Simulation summary

Within phonons at Γ and the response to a field (r2SCAN+rVV10), KAlTe$_2$ (potassium aluminum telluride) [I4/mcm] is found to have a static dielectric constant used in AMSET of 8.6 and an effective energy of the polar optical phonons of 23 meV.

Within phonons at Γ and the response to a field (r2SCAN), Bi1 I1 Te4 [P3m1] (temperature: 600, bands: hse06, carriers: holes, doping: 19) is found to have a static dielectric constant used in AMSET of 64.6 and an effective energy of the polar optical phonons of 16 meV.

Within phonons at Γ and the response to a field (r2SCAN+rVV10), Cu2CdGeTe2S2 [C2] is found to have a static dielectric constant used in AMSET of 13.8 and an effective energy of the polar optical phonons of 24 meV.

chalcopyrite AgGaSe$_2$ [I$\bar{4}$2d] was studied in phonons at Γ and the response to a field (r2SCAN+rVV10), where its static dielectric constant used in AMSET equals 10.4 and its effective energy of the polar optical phonons equals 24 meV.

TaCoSi (tantalum cobalt silicide) [F$\bar{4}$3m] (temperature: 300, bands: hse06, carriers: holes, doping: 19) was studied in phonons at Γ and the response to a field (r2SCAN), where its static dielectric constant used in AMSET equals 27.4 and its effective energy of the polar optical phonons equals 45 meV.

Ca3 N1 Sb1 [Pm$\bar{3}$m] (temperature: 600, bands: hse06, carriers: holes, doping: 19) was studied in phonons at Γ and the response to a field (r2SCAN), where its static dielectric constant used in AMSET equals 23.1 and its effective energy of the polar optical phonons equals 37 meV.

Within phonons at Γ and the response to a field (r2SCAN+rVV10), ThNiSn [F-43m] is found to have a static dielectric constant used in AMSET of 30.5 and an effective energy of the polar optical phonons of 20 meV.

I5 Sb1 Sr4 [C2/m] was studied in phonons at Γ and the response to a field (r2SCAN+rVV10), where its static dielectric constant used in AMSET equals 7.1 and its effective energy of the polar optical phonons equals 17 meV.

SrSn$_3$S$_4$ (strontium tin sulfide) [Pm] was studied in phonons at Γ and the response to a field (r2SCAN+rVV10), where its static dielectric constant used in AMSET equals 29.9 and its effective energy of the polar optical phonons equals 27 meV.

Within phonons at Γ and the response to a field (r2SCAN), Zn3Al2Se6 [R3] is found to have a static dielectric constant used in AMSET of 8.8 and an effective energy of the polar optical phonons of 30 meV.

Ge2 Sb1 Sc1 Te6 [R3] (temperature: 600, bands: hse06, carriers: electrons, doping: 19) was studied in phonons at Γ and the response to a field (r2SCAN+rVV10), where its static dielectric constant used in AMSET equals 20.9 and its effective energy of the polar optical phonons equals 17 meV.

Within phonons at Γ and the response to a field (r2SCAN+rVV10), SrPb$_4$Se$_5$ (strontium lead selenide) [I4/mmm] (temperature: 600, bands: hse06, carriers: electrons, doping: 19) is found to have a static dielectric constant used in AMSET of 124.2 and an effective energy of the polar optical phonons of 18 meV.